Simulation summary

DFT (r2SCAN) predicts that EuRuSn3 (space group Pm-3n) has a site-projected magnetic moment of Ru of -0.16 μ_B.
r2SCAN+U+rVV10 predicts that MnGa2I2Cl6 (space group C2/m) has a site-projected magnetic moment of Mn of 4.51 μ_B.